At the r2SCAN level, triclinic Sn3In4O12 in P1, #1 (remark: without LO-TO splitting) shows a top optical phonon of 711 cm⁻¹.
According to r2SCAN, monoclinic IrCuSr3O6 in C2/c, #15 has a hole mass (along b) of 2.3 m_e, a hole mass (at 11° from a) of 4.8 m_e and a hole mass (at 11° from the normal to the ab plane) of 14 m_e.
At the PBEsol level, tetragonal PdFeZr4 in P4/mmm, #123 shows a lowest optical phonon at the zone centre (negative if imaginary) of 62.52 cm⁻¹.
At the r²SCAN+rVV10 level, orthorhombic Ag3Pr2CsTe5 in Cmcm, #63 (evaluated at temperature T = 300 K) shows a frequency below which heat is carried in 100 nm grains (50%) of 25 cm-1 and a frequency below which heat is carried in 100 nm grains (90%) of 65 cm-1.
At the MACE-MPA-0 (machine-learned potential) level, rhombohedral Sc3Y2N5 in R3m, #160 shows an energy of formation of -1.6 eV per atom.
According to r²SCAN+rVV10 with HSE06 band edges, a Ba interstitial in monoclinic PtBaCl6 in C2/c, #15 (in equilibrium with the competing phases the host would decompose into) (remark: further charges may be stable) has a formation energy with Fermi level at valence band top (charge +2) of -2.49 eV and a formation energy with Fermi level at valence band top (charge +1) of -1.00 eV.
At the HSE06 level, orthorhombic Ag6InO11N in Fmm2, #42 shows a calculated band gap of 0.0 eV.
According to r²SCAN+U, cubic FeTlFr2F6 in Fm-3m, #225 has a sizes of spin moments (with spin-orbit coupling, Fe) of 4.08 μB.
At the HSE06 level, monoclinic Ru2Nb2CN in Pm, #6 shows a volume of 12 Å³ per atom.
According to r2SCAN, SrMg9Zn2 in I41/amd has a plasma frequency of 3.26 eV, a rms Fermi velocity of 5.12 ×10⁵ m/s, a resistivity times mean free path of 26.3 ×10⁻¹⁶ Ω m², a lowest plasma frequency of 2.98 eV, a highest plasma frequency of 3.39 eV and a resistivity times mean free path along best axis of 25.5 ×10⁻¹⁶ Ω m².
According to r²SCAN+rVV10, monoclinic Sn8CrPb23Te32 in Cm, #8 has a calculated band gap of 0.0 eV.
At the r²SCAN+U level, Np2O2Cl4F in C2/m shows an energy of formation of -2.7 eV per atom.